DFT results

Q: What does r²SCAN give for CrTa4NbSi6 [P2/m]?
A: The cell volume (Z = 1) is 200.2 Å³ and the volume per atom is 16.68 Å³.

Q: What does PBEsol give for β-quartz GeO2 [P6222]?
A: The cell volume V is 147.8 Å³, the number of formula units Z is 3 and the volume per atom is 16.43 Å³.

Task: estimate the PBEsol result for AgSc5Se4S4 [Imm2].
Answer: unit cell volume (Z = 2) 637.4 Å³ and volume per atom 22.76 Å³

Task: estimate the r2SCAN+rVV10 result for IrBa4I2Br [P2/m].
Answer: unit cell volume 315.7 Å³, number of atoms in the cell 8 and volume per atom 39.46 Å³

Task: estimate the PBEsol result for Ga2SSe2 [I4_1md].
Answer: unit cell volume 543.1 Å³, number of atoms in the cell 20 and volume per atom 27.15 Å³

Task: estimate the r2SCAN+rVV10 result for C6H6Li2O6 [C2/m].
Answer: unit cell volume 697.6 Å³, number of atoms in the cell 80 and volume per atom 8.720 Å³

Q: What does SevenNet-l3i5 (machine-learned potential) give for TlRbO [C2/m]?
A: The unit cell volume (12 atoms) is 325.9 Å³ and the volume per atom is 27.16 Å³.

Task: estimate the r²SCAN result for Nb8Ag5O24 [P2/m].
Answer: cell volume 566.8 Å³ and number of formula units Z 1

Q: What does PBE+U give for BaMn4O6 [P-4m2]?
A: The unit cell volume is 274.1 Å³ and the number of atoms in the cell is 22.

Task: estimate the SCAN+rVV10 result for CuAl2-type iron distannide (remark: doubtful).
Answer: unit cell volume (12 atoms) 225.6 Å³

Q: What does MACE-MPA-0 (machine-learned potential) give for Au3Sb2 [Ibam]?
A: The unit cell volume is 469.3 Å³ and the number of atoms in the cell is 20.

Q: What does PBEsol give for Ga2NP [P-4m2]?
A: The volume of the unit cell is 61.53 Å³ and the number of atoms in the cell is 4.

Q: What does PBEsol give for CdCu2Cl4 [I-42m]?
A: The volume of the conventional unit cell is 313.7 Å³ and the number of atoms in the cell is 14.

Task: estimate the PBEsol result for Ta2NbW3C4 [Pm].
Answer: unit cell volume (Z = 1) 119.6 Å³

Q: What does rev-vdW-DF2 give for Ta3Nb [Fm-3m]?
A: The unit cell volume (16 atoms) is 288.1 Å³.

Task: estimate the HSE06 result for K5HF4 [R-3m].
Answer: unit cell volume (hexagonal axes) 599.9 Å³ and number of atoms in the cell 30

Task: estimate the r²SCAN result for Cu8P2S5 [Pmn2_1].
Answer: conventional cell volume 460.5 Å³ and number of atoms in the cell 30

Task: estimate the vdW-DF-C09 result for Ga2IrRu [Fm-3m].
Answer: cell volume (Z = 4) 220.0 Å³

Q: What does rev-vdW-DF2 give for SnGeSe2 [Pmc2_1]?
A: The unit-cell volume is 202.8 Å³ and the number of formula units Z is 2.

Task: estimate the r²SCAN result for K3SbSe3S [R3c].
Answer: cell volume V (hexagonal axes, Z = 6) 1536 Å³

Task: estimate the LDA result for MgSe (magnesium selenide) [Pmmn].
Answer: volume of the unit cell (12 atoms) 325.8 Å³ and volume per atom 27.15 Å³

Q: What does r2SCAN+U+rVV10 give for Mn2Rb3F9 [C2]?
A: The cell volume is 441.6 Å³, the number of formula units Z is 2 and the volume per atom is 15.77 Å³.

Task: estimate the PBEsol result for Mg2Ba [P6_3/mmc].
Answer: cell volume V 388.3 Å³ and number of formula units Z 4

Q: What does PET-MAD-S 1.6 (machine-learned potential) give for ordered Ta0.6Nb0.4C [I4/mmm]?
A: The cell volume V (20 atoms) is 223.7 Å³ and the volume per atom is 11.18 Å³.

Q: What does r2SCAN+rVV10 give for Bi2SnHg [Pmmn]?
A: The unit cell volume is 232.5 Å³, the number of atoms in the cell is 8 and the volume per atom is 29.06 Å³.

Task: estimate the r2SCAN-L result for SnIn3Ag2 [Fmm2].
Answer: cell volume (Z = 4) 557.5 Å³

Q: What does PBE give for Ni4SiGe3 [Pm]?
A: The unit cell volume is 106.8 Å³ and the number of formula units Z is 1.

Q: What does HSE06 give for Ag2Mg2Ca [I4/mmm]?
A: The cell volume V (Z = 2) is 238.8 Å³.

Q: What does HSE12 give for LaVO3 (lanthanum vanadite) [Imma]?
A: The unit-cell volume (20 atoms) is 239.3 Å³.

Task: estimate the PET-MAD-S 1.6 (machine-learned potential) result for CuPt-type In0.5Ga0.5As.
Answer: unit cell volume (hexagonal axes, 12 atoms) 307.9 Å³

Task: estimate the r²SCAN result for Co3Rh5 [P4/mmm] (remark: doubtful).
Answer: cell volume (Z = 1) 104.3 Å³

Task: estimate the r2SCAN+rVV10 result for Ti2KAs2H [P4/mmm].
Answer: unit cell volume 117.4 Å³ and number of formula units Z 1